BaZnOSe (space group Cmcm) by DFT-r2SCAN => hole Frohlich coupling 2.66, hole polaron binding 85 meV, hole polaron mass 1.5 m_e, mean longitudinal polar phonon 31 meV
CsSmZnTe₃ (space group Cmcm, orthorhombic) by r²SCAN+rVV10 and r²SCAN => hole Frohlich coupling 1.68, hole polaron binding 28 meV, hole polaron mass 0.63 m_e, mean longitudinal polar phonon 17 meV
BeCdSi₂As₄ (space group I4̄, tetragonal) by DFT-r2SCAN => hole Frohlich coupling 0.143, hole polaron binding 5.9 meV, hole polaron mass 0.35 m_e, mean longitudinal polar phonon 41 meV
Zr₂Pt₂GaSb (space group I4̄2d, tetragonal) by DFT-r2SCAN => hole Frohlich coupling 0.347, hole polaron binding 8.5 meV, hole polaron mass 1.4 m_e, mean longitudinal polar phonon 24 meV
GaAlP₂S₈ (space group P222, orthorhombic) by r²SCAN+rVV10 and r²SCAN => hole Frohlich coupling 1.34, hole polaron binding 68 meV, mean longitudinal polar phonon 50 meV
LaVO₄ (lanthanum orthovanadate) (space group P2₁/c, monoclinic) by DFT-r2SCAN => hole Frohlich coupling 5.32, hole polaron binding 299 meV, mean longitudinal polar phonon 52 meV
Al10Ge2O19 (space group Cmc21) by DFT-r2SCAN => hole Frohlich coupling 9.18, mean longitudinal polar phonon 83 meV
Ag₃VSe₄ (space group P4̄3m, cubic) by r²SCAN+rVV10 and r²SCAN => hole Frohlich coupling 0.323, hole polaron binding 6.1 meV, hole polaron mass 0.74 m_e, mean longitudinal polar phonon 19 meV
BaCu₂SiSeS₃ (space group P1, triclinic) by DFT-r2SCAN => hole Frohlich coupling 2.33, hole polaron binding 52 meV, hole polaron mass 2.1 m_e, mean longitudinal polar phonon 22 meV
BiAlO₃ (space group Pmc2₁, orthorhombic) by DFT-r2SCAN => hole Frohlich coupling 2.34, hole polaron binding 140 meV, hole polaron mass 1.2 m_e, mean longitudinal polar phonon 58 meV
Y2Te3 (space group C2/m) by r²SCAN+rVV10 and r²SCAN => hole Frohlich coupling 0.945, hole polaron binding 22 meV, hole polaron mass 0.47 m_e, mean longitudinal polar phonon 23 meV
Ti₂Ni₂GaSb (space group I4̄2d, tetragonal) by DFT-r2SCAN => hole Frohlich coupling 0.305, hole polaron binding 11 meV, mean longitudinal polar phonon 37 meV
barium tungsten oxide-II by DFT-r2SCAN => hole Frohlich coupling 7.08, mean longitudinal polar phonon 48 meV
BaAg₂HfS₄ (space group I222, orthorhombic) by r²SCAN+rVV10 and r²SCAN => hole Frohlich coupling 1.39, hole polaron binding 31 meV, hole polaron mass 0.54 m_e, mean longitudinal polar phonon 22 meV